Compound & Space group & Theory & Calculated band gap [eV] \\
\hline
Rb$_{2}$YbMgSb$_{2}$ & P$\bar{4}$m2 & DFT-HSE06 & 1.56 \\
Ga3Rh5O12 & R3 & DFT-HSE06 & 3.21 \\